Simulation summary

With DFT-PBEsol, we obtain for HgCdAg4Si2Se2Te6 in Cm (remark: doubtful: it relaxed to a cell whose proportions differ from the given one's by over 8%) a unit cell volume (32 atoms) of 930.0 Å³ and a volume per atom of 29.06 Å³.

Calculations on Zr2CaSrO6 in P4/mmm with SCAN yield a unit cell volume (10 atoms) of 140.6 Å³ and a volume per atom of 14.06 Å³.

Calculations on ZrNbPd12Sb2 in I4/mmm with DFT-PBEsol yield a unit cell volume of 499.3 Å³ and a number of atoms in the cell of 32.

With DFT-PBEsol, we obtain for SnGe in P6_3/mmc a volume of the conventional unit cell of 93.43 Å³ and a number of atoms in the cell of 4.

With r2SCAN+rVV10, we obtain for LiBaCeS3 in Cmcm a cell volume (Z = 4) of 602.2 Å³.

Calculations on Al2Pd2MgBa in P-3m1 with r2SCAN+SOC yield a unit cell volume (Z = 1) of 134.1 Å³.

Calculations on Ni4CdZnO8 in F-43m with DFT-PBEsol yield a conventional cell volume of 573.8 Å³, a number of formula units Z of 4 and a volume per atom of 10.25 Å³.

With PET-MAD (a learned potential that was trained on r2SCAN), at its own relaxed structure and not DFT's, we obtain for rock-salt lithium bromide in Fm-3m a cell volume of 163.6 Å³ and a number of formula units Z of 4.

With DFT (r2SCAN), we obtain for NiCu2O3 in Cccm a cell volume V of 248.6 Å³ and a number of formula units Z of 4.

With DFT-PBEsol, we obtain for LiBaP in P63/mmc a volume of the conventional unit cell of 148.0 Å³ and a number of formula units Z of 2.

With r2SCAN+rVV10, we obtain for wurtzite mercury telluride a volume of the unit cell of 139.3 Å³ and a number of formula units Z of 2.

With PET-OMat-S (machine-learned potential), we obtain for Al2PAs in Pmn2_1 a unit cell volume of 177.2 Å³ and a number of formula units Z of 2.

Calculations on rock-salt calcium telluride with PET-MAD-S 1.6 (machine-learned potential) yield a cell volume V (8 atoms) of 260.4 Å³.

Calculations on C4H6S4 in P-1 with r2SCAN+D4 yield a unit-cell volume of 183.3 Å³ and a number of formula units Z of 1.

Calculations on vacancy-ordered double perovskite rubidium hexabromotitanate(IV) with r2SCAN+rVV10 yield a volume of the conventional unit cell of 1123 Å³, a number of formula units Z of 4 and a volume per atom of 31.19 Å³.

Calculations on PtCa4O6 in R-3c with r2SCAN+rVV10 yield a unit cell volume (hexagonal axes, 66 atoms) of 832.9 Å³ and a volume per atom of 12.62 Å³.

With DFT (r2SCAN), we obtain for SnSrS2 in Fd-3m a cell volume of 1695 Å³, a number of formula units Z of 16 and a volume per atom of 26.49 Å³.

With PET-MAD-S 1.6 (machine-learned potential), we obtain for Ag3Cu5 in I4/mmm a unit cell volume of 219.9 Å³ and a number of atoms in the cell of 16.

With DFT-PBEsol, we obtain for V2AgO6 in P-1 a unit cell volume (9 atoms) of 120.5 Å³.

With r2SCAN+D3(BJ), we obtain for RuHfI4Br2 in C2/m a cell volume V (Z = 2) of 541.6 Å³ and a volume per atom of 33.85 Å³.

With DFT (LDA), we obtain for zinc-blende InP in F-43m a conventional cell volume (Z = 4) of 196.7 Å³.

Calculations on VW2ReB4 in Pmm2 with DFT (r2SCAN) yield a unit-cell volume of 79.20 Å³ and a number of atoms in the cell of 8.

With r2SCAN+rVV10, we obtain for PtBr4 in I-43m a volume of the unit cell (40 atoms) of 1106 Å³.

Calculations on BeBP2 in I-42d with DFT (r2SCAN) yield a cell volume V (Z = 4) of 213.0 Å³ and a volume per atom of 13.31 Å³.